Task: estimate the r²SCAN+rVV10 result for Ba2GaBiO (space group P2_1/m, monoclinic) (at T = 300 K).
Answer: median free path (heat carriers) 33 nm, median speed (heat carriers) 1.7 km/s and median lifetime (heat carriers) 17 ps

Q: What does DFT (r2SCAN) give for GeAs2O7 (space group P-1) (at 600 K)?
A: The median free path (heat carriers) is 15 nm, the median speed (heat carriers) is 3.1 km/s and the median lifetime (heat carriers) is 4.7 ps.

Q: What does r²SCAN+U give for SrCr2SnO6 (space group R3, rhombohedral) (at T = 600 K)?
A: The median free path (heat carriers) is 51 nm, the median speed (heat carriers) is 3.6 km/s and the median lifetime (heat carriers) is 11 ps.

Q: What does DFT (r2SCAN) give for ScGaO3 (space group R-3, rhombohedral) (at T = 600 K)?
A: The median free path (heat carriers) is 21 nm, the median speed (heat carriers) is 4.2 km/s and the median lifetime (heat carriers) is 4.1 ps.

Task: estimate the DFT (r2SCAN) result for Ca2TeF2 (space group I4/mmm, tetragonal) (at T = 600 K).
Answer: median free path (heat carriers) 3.5 nm, median speed (heat carriers) 2.6 km/s and median lifetime (heat carriers) 1.6 ps

Q: What does DFT (r2SCAN) give for perovskite CaNbO3 (at T = 600 K)?
A: The median free path (heat carriers) is 8.8 nm, the median speed (heat carriers) is 3.5 km/s and the median lifetime (heat carriers) is 2.4 ps.

Q: What does DFT (r2SCAN) give for Ca2ZnP2 (space group Cmc2_1, orthorhombic) (at T = 600 K)?
A: The median free path (heat carriers) is 14 nm, the median speed (heat carriers) is 3.0 km/s and the median lifetime (heat carriers) is 3.6 ps.

Task: estimate the DFT (r2SCAN) result for Li2ZnSiO4 (space group P21/c) (at 600 K).
Answer: median free path (heat carriers) 37 nm, median speed (heat carriers) 3.5 km/s and median lifetime (heat carriers) 9.2 ps

Q: What does DFT (r2SCAN) give for CaIn2O4 (space group Cmcm, orthorhombic) (at T = 300 K)?
A: The median free path (heat carriers) is 29 nm, the median speed (heat carriers) is 3.0 km/s and the median lifetime (heat carriers) is 8.0 ps.

Q: What does r²SCAN+rVV10 give for 2H-WSe2 (space group P6_3/mmc, hexagonal) (at T = 300 K)?
A: The median free path (heat carriers) is 150 nm, the median speed (heat carriers) is 2.6 km/s and the median lifetime (heat carriers) is 48 ps.

Q: What does DFT (r2SCAN) give for GdNbO4 (space group C2/c) (at 600 K)?
A: The median free path (heat carriers) is 7.1 nm, the median speed (heat carriers) is 2.8 km/s and the median lifetime (heat carriers) is 2.2 ps.

Task: estimate the DFT (r2SCAN) result for GdScS3 (space group Pnma, orthorhombic) (at T = 600 K).
Answer: median free path (heat carriers) 5.0 nm, median speed (heat carriers) 2.1 km/s and median lifetime (heat carriers) 2.6 ps

Q: What does DFT (r2SCAN) give for chalcopyrite InGaP2 (space group I-42d) (at 600 K)?
A: The median free path (heat carriers) is 190 nm, the median speed (heat carriers) is 2.7 km/s and the median lifetime (heat carriers) is 63 ps.

Task: estimate the DFT (r2SCAN) result for Ca2Mg2GeSi (space group P4mm, tetragonal) (at T = 600 K).
Answer: median free path (heat carriers) 12 nm, median speed (heat carriers) 3.2 km/s and median lifetime (heat carriers) 3.6 ps

Task: estimate the DFT (r2SCAN) result for CuScSnS4 (space group Imma) (at 600 K).
Answer: median free path (heat carriers) 50 nm, median speed (heat carriers) 2.7 km/s and median lifetime (heat carriers) 14 ps

Task: estimate the r²SCAN+U result for Co2B2O5 (space group P-1, triclinic) (at T = 600 K).
Answer: median free path (heat carriers) 14 nm, median speed (heat carriers) 3.4 km/s and median lifetime (heat carriers) 3.2 ps

Task: estimate the DFT (r2SCAN) result for O3-NaRhO2 (space group R-3m) (at 600 K).
Answer: median free path (heat carriers) 28 nm, median speed (heat carriers) 3.8 km/s and median lifetime (heat carriers) 7.0 ps

Q: What does r²SCAN+U give for MgCoCr4O8 (space group F-43m, cubic) (at T = 300 K)?
A: The median free path (heat carriers) is 250 nm, the median speed (heat carriers) is 4.1 km/s and the median lifetime (heat carriers) is 50 ps.

Task: estimate the DFT (r2SCAN) result for La15GdO24 (space group C2, monoclinic) (at T = 300 K).
Answer: median free path (heat carriers) 92 nm, median speed (heat carriers) 2.6 km/s and median lifetime (heat carriers) 24 ps

Q: What does r²SCAN+U give for CaMnTi2O6 (space group P4_2mc, tetragonal) (at T = 600 K)?
A: The median free path (heat carriers) is 8.2 nm, the median speed (heat carriers) is 4.1 km/s and the median lifetime (heat carriers) is 2.2 ps.

Q: What does DFT (r2SCAN) give for Ba3Sc2TeO9 (space group P6_3mc, hexagonal) (at T = 300 K)?
A: The median free path (heat carriers) is 8.8 nm, the median speed (heat carriers) is 2.6 km/s and the median lifetime (heat carriers) is 3.5 ps.

Q: What does DFT (r2SCAN) give for beta-Hf2O(PO4)2 (at T = 600 K)?
A: The median free path (heat carriers) is 19 nm, the median speed (heat carriers) is 3.0 km/s and the median lifetime (heat carriers) is 4.8 ps.

Q: What does DFT (r2SCAN) give for WFeSi (space group F-43m, cubic) (at T = 300 K)?
A: The median free path (heat carriers) is 160 nm, the median speed (heat carriers) is 3.3 km/s and the median lifetime (heat carriers) is 41 ps.

Task: estimate the r²SCAN+rVV10 result for NaCl-type BaTe (at T = 300 K).
Answer: median free path (heat carriers) 39 nm, median speed (heat carriers) 1.8 km/s and median lifetime (heat carriers) 16 ps

Task: estimate the DFT (r2SCAN) result for YCuS2 (space group Pnma) (at 300 K).
Answer: median free path (heat carriers) 28 nm, median speed (heat carriers) 2.4 km/s and median lifetime (heat carriers) 9.6 ps

Task: estimate the DFT (r2SCAN) result for Ag2In2GeO6 (space group C2/m, monoclinic) (at T = 600 K).
Answer: median free path (heat carriers) 18 nm, median speed (heat carriers) 3.0 km/s and median lifetime (heat carriers) 6.1 ps

Task: estimate the DFT (r2SCAN) result for SrGe(BO3)2 (space group R-3) (at 300 K).
Answer: median free path (heat carriers) 49 nm, median speed (heat carriers) 3.7 km/s and median lifetime (heat carriers) 12 ps

Task: estimate the DFT (r2SCAN) result for beta-Y2NCl3 (space group C2/m) (at 600 K).
Answer: median free path (heat carriers) 10 nm, median speed (heat carriers) 2.4 km/s and median lifetime (heat carriers) 4.0 ps

Task: estimate the r²SCAN+U result for CaNi2O3(O2) (space group Pmmn, orthorhombic) (at T = 300 K).
Answer: median free path (heat carriers) 51 nm, median speed (heat carriers) 3.6 km/s and median lifetime (heat carriers) 11 ps

Q: What does DFT (r2SCAN) give for Ag2P2O7 (space group C2/c, monoclinic) (at T = 600 K)?
A: The median free path (heat carriers) is 5.6 nm, the median speed (heat carriers) is 2.1 km/s and the median lifetime (heat carriers) is 3.1 ps.

Task: estimate the DFT (r2SCAN) result for Mg6MnS8 (space group Fm-3m, cubic) (at T = 600 K).
Answer: median free path (heat carriers) 11 nm, median speed (heat carriers) 3.6 km/s and median lifetime (heat carriers) 2.8 ps

Q: What does DFT (r2SCAN) give for LuTiO3Cl (space group C2/m, monoclinic) (at T = 600 K)?
A: The median free path (heat carriers) is 8.4 nm, the median speed (heat carriers) is 2.6 km/s and the median lifetime (heat carriers) is 3.3 ps.